Simulation summary

HSE06 with spin–orbit coupling gives CB electrons in hexagonal boron nitride a highest power factor normalised by the relaxation time at 300 K of 24 ×10¹⁰ W/(m K² s), a highest power factor normalised by the relaxation time at 600 K of 66 ×10¹⁰ W/(m K² s) and a highest power factor normalised by the relaxation time at 900 K of 120 ×10¹⁰ W/(m K² s).

PBEsol gives CHf2N2Ta2 (Imm2) a lowest zone-center optical phonon frequency (negative if imaginary) of 120.0 cm-1.

r²SCAN+rVV10 gives Sn-119 Mossbauer data on AsSe2Sn3 (C2/c) a mean isomer shift δ with respect to CaSnO3 or SnO2 of 3.23 mm/s.

r²SCAN+rVV10 predicts that α-diarsenic tritelluride (C2/m) has a vibrational contribution to the free energy at 50 K of 19 meV per atom, a vibrational contribution to the free energy at 100 K of 11 meV per atom, a vibrational contribution to the free energy at 200 K of -18 meV per atom, a vibrational contribution to the free energy at 298 K of -58 meV per atom, a vibrational contribution to the free energy at 600 K of -228 meV per atom and a vibrational contribution to the free energy at 1000 K of -512 meV per atom.

r²SCAN with HSE06 band edges predicts that H_i in O9Sr4Ta2 (P6_3/m) (in the growth that favours it most) has a formation energy with the Fermi level at midgap of 0.69 eV.

r²SCAN+rVV10 gives C3SbY2 (Pc) a formation energy per atom of -0.60 eV per atom.

r²SCAN+rVV10 gives AuF (P21/m) a mean atomic volume of 14.6 Å^3/atom.

r2SCAN gives MnS2Zn (P3m1) a mean atomic volume of 20.5 Å^3/atom.

r²SCAN+rVV10 gives arsenic monoselenide (P2_12_12_1) a computed VBM–CBM gap of 0.86 eV. Measurements on AsSe (amorphous) find an optical gap of 1.55 eV (298 K, glass; edge at 15% transmission, 0.178 cm thick (absorption about 8 cm-1), optical transmission).

r2SCAN predicts that AgF2 (P21/c) (+0.5% biaxial strain in the (001) plane) has a lowest zone-center optical phonon frequency (negative if imaginary) of 46.95 cm-1.

r2SCAN gives neutral Va_Pt in B19 PtV (Pt-rich) an E_f (unrelaxed) of 3.61 eV and a total moment difference (final − initial) of 0.0 Bohr magnetons.

r²SCAN with HSE06 band edges predicts that the Ge(111)/HfMo2 interface (remark: this method failed its lab check) has an n-type barrier height of 0.43 eV and a p-type barrier height of 0.22 eV.